First-principles data

formula  symmetry  functional  remark  result  lab value
ordered InP₀.₇₅Sb₀.₂₅  I-42m  GFN1-xTB (tight binding)  -  elastic modulus C44 21.87 GPa; Poisson's ratio (Voigt–Reuss–Hill average) 0.372; calculated Vickers hardness (empirical relation) 2.666 GPa; polycrystalline longitudinal sound velocity 4.172 km s⁻¹; aggregate shear-wave velocity V_S 1.884 km s⁻¹; θ_D^el 208.0 K  -
lead telluride  P6₃/mmc  PET-OMAD-S (machine-learned potential)  -  elastic modulus C44 34.94 GPa; Poisson's ratio (Voigt–Reuss–Hill average) 0.330; polycrystalline longitudinal sound velocity 2.602 km s⁻¹; aggregate shear-wave velocity V_S 1.311 km s⁻¹; θ_D^el 135.1 K  PbTe (Fm-3m): Poisson's ratio = 0.26, transverse speed of sound = 1610 m/s (300 K, ultrasonic pulse-echo); PbTe (cubic, Fm-3m): Debye temperature = 125 K (single crystal); PbTe (rock-salt, Fm-3m): longitudinal speed of sound = 2910 m/s, or 2.91 km/s (ultrasonic)
Sr₂SbI  R-3m  PET-OMAD-S (machine-learned potential)  -  elastic modulus C44 14.09 GPa; Poisson's ratio (Voigt–Reuss–Hill average) 0.235; polycrystalline longitudinal sound velocity 2.913 km s⁻¹; aggregate shear-wave velocity V_S 1.714 km s⁻¹; θ_D^el 167.9 K  -
PtPdZn intermetallic  I4mm  PET-OMat-S (machine-learned potential)  -  elastic modulus C44 82.11 GPa; Poisson's ratio (Voigt–Reuss–Hill average) 0.348; polycrystalline longitudinal sound velocity 4.235 km s⁻¹; aggregate shear-wave velocity V_S 2.043 km s⁻¹; θ_D^el 278.4 K  -
Ga₂AgPSe₂  I-4m2  PET-MAD-S 1.6 (machine-learned potential)  -  elastic modulus C44 24.27 GPa; Poisson's ratio (Voigt–Reuss–Hill average) 0.323; polycrystalline longitudinal sound velocity 4.215 km s⁻¹; aggregate shear-wave velocity V_S 2.155 km s⁻¹; θ_D^el 251.9 K  -
RhZnSn intermetallic  F-43m  PBEsol  -  elastic modulus C44 28.09 GPa; Poisson's ratio (Voigt–Reuss–Hill average) 0.406; polycrystalline longitudinal sound velocity 4.260 km s⁻¹; aggregate shear-wave velocity V_S 1.696 km s⁻¹; θ_D^el 216.4 K  -
RbAgF₂ (rubidium silver fluoride)  R-3m  SevenNet-l3i5 (machine-learned potential)  -  elastic modulus C44 2.09 GPa; Poisson's ratio (Voigt–Reuss–Hill average) 0.375; polycrystalline longitudinal sound velocity 2.407 km s⁻¹; aggregate shear-wave velocity V_S 1.075 km s⁻¹; θ_D^el 119.7 K  -
BaAgIn₆ intermetallic  P4/mmm  PET-OMat-S (machine-learned potential)  -  elastic modulus C44 18.50 GPa; Poisson's ratio (Voigt–Reuss–Hill average) 0.320; polycrystalline longitudinal sound velocity 2.868 km s⁻¹; aggregate shear-wave velocity V_S 1.476 km s⁻¹; θ_D^el 160.3 K  -
Ir3Co4Pt  P4mm  MACE-MPA-0 (machine-learned potential)  -  elastic modulus C44 148.9 GPa; Poisson's ratio (Voigt–Reuss–Hill average) 0.301; polycrystalline longitudinal sound velocity 5.208 km s⁻¹; aggregate shear-wave velocity V_S 2.781 km s⁻¹; θ_D^el 393.3 K  -
NiAgTe (nickel silver telluride)  F-43m  PBEsol  -  elastic modulus C44 18.51 GPa; polarization-averaged intraband plasma energy 5.160 eV; direction-averaged ρλ 11.14 10⁻¹⁶ Ω m²; Poisson's ratio (Voigt–Reuss–Hill average) 0.407; polycrystalline longitudinal sound velocity 3.896 km s⁻¹; aggregate shear-wave velocity V_S 1.544 km s⁻¹  -
ZnGeIn4O8  R3m  PBEsol  -  elastic modulus C44 42.55 GPa; Poisson's ratio (Voigt–Reuss–Hill average) 0.348; polycrystalline longitudinal sound velocity 5.495 km s⁻¹; aggregate shear-wave velocity V_S 2.653 km s⁻¹; θ_D^el 375.8 K  -
AgMnTe₂ (silver manganese telluride)  R3m  SevenNet-l3i5 (machine-learned potential)  not the ground state  elastic modulus C44 11.24 GPa; Poisson's ratio (Voigt–Reuss–Hill average) 0.384; polycrystalline longitudinal sound velocity 3.204 km s⁻¹; aggregate shear-wave velocity V_S 1.389 km s⁻¹; θ_D^el 154.6 K  -
Co2ZnSi  Cmmm  SevenNet-0 (machine-learned potential)  -  elastic modulus C44 102.8 GPa; Poisson's ratio (Voigt–Reuss–Hill average) 0.370; polycrystalline longitudinal sound velocity 6.415 km s⁻¹; aggregate shear-wave velocity V_S 2.911 km s⁻¹; θ_D^el 434.5 K  -
TaNbRu3Co3  P-4m2  MACE-MPA-0 (machine-learned potential)  -  elastic modulus C44 138.8 GPa; Poisson's ratio (Voigt–Reuss–Hill average) 0.325  -
CoCu5  P4/mmm  MACE-MPA-0 (machine-learned potential)  -  elastic modulus C44 83.66 GPa; Poisson's ratio (Voigt–Reuss–Hill average) 0.332; polycrystalline longitudinal sound velocity 4.857 km s⁻¹; aggregate shear-wave velocity V_S 2.434 km s⁻¹; θ_D^el 356.5 K  -
Fe3Ni4  R3  MACE-MPA-0 (machine-learned potential)  -  elastic modulus C44 64.88 GPa; Poisson's ratio (Voigt–Reuss–Hill average) 0.308; polycrystalline longitudinal sound velocity 5.774 km s⁻¹; aggregate shear-wave velocity V_S 3.042 km s⁻¹; θ_D^el 449.7 K  -
ordered ZnS₀.₂₅Se₀.₂₅Te₀.₅  R3m  Stillinger-Weber (force field)  -  elastic modulus C44 27.25 GPa; Poisson's ratio (Voigt–Reuss–Hill average) 0.325; polycrystalline longitudinal sound velocity 5.008 km s⁻¹; aggregate shear-wave velocity V_S 2.552 km s⁻¹; θ_D^el 291.5 K  -
FePdP (iron palladium phosphide)  P4/nmm  PET-OMat-S (machine-learned potential)  -  elastic modulus C44 33.26 GPa; Poisson's ratio (Voigt–Reuss–Hill average) 0.362; polycrystalline longitudinal sound velocity 5.452 km s⁻¹; aggregate shear-wave velocity V_S 2.538 km s⁻¹; θ_D^el 362.6 K  -